First-principles data

We ran r2SCAN on BaTiO3 [C2/c] and found that its isochoric specific heat at 298 K is 0.424 J/(g K).

We ran r²SCAN+rVV10 on cesium beryllium selenide (Cs2BeSe2) [Cmmm, No. 65] and found that its isochoric specific heat at 298 K is 0.264 J/(g K).

We ran r2SCAN on PrSF [P4/nmm, No. 129] and found that its isochoric specific heat at 298 K is 0.355 J/(g K).

We ran r²SCAN+rVV10 on AlCdSbSe [R3m, No. 160] and found that its isochoric specific heat at 298 K is 0.274 J/(g K).

We ran r²SCAN+rVV10 on zinc beryllium telluride (ZnBeTe2) [Cm, No. 8] and found that its isochoric specific heat at 298 K is 0.273 J/(g K).

When ScCaS2F [P4/nmm, No. 129] is calculated with r2SCAN, the isochoric specific heat at 298 K is 0.664 J/(g K).

When RbEuS2O8 [C2/c, No. 15] is calculated with r2SCAN, the isochoric specific heat at 298 K is 0.468 J/(g K).

When Zn2TeSe [P-4m2, No. 115] is calculated with r²SCAN+rVV10, the isochoric specific heat at 298 K is 0.283 J/(g K).

When magnesium germanium nitride [I-42d, No. 122] is calculated with r2SCAN, the isochoric specific heat at 298 K is 0.544 J/(g K).

We ran r2SCAN on scandium gallium sulfide (ScGaS3) [Pnma, No. 62] and found that its isochoric specific heat at 298 K is 0.527 J/(g K).

When sodium yttrium scandium selenide (Na3Y2ScSe6) [C2/m, No. 12] is calculated with r²SCAN+rVV10, the isochoric specific heat at 298 K is 0.374 J/(g K).

When LiLaO2 [P21/c] is calculated with r2SCAN, the isochoric specific heat at 298 K is 0.461 J/(g K).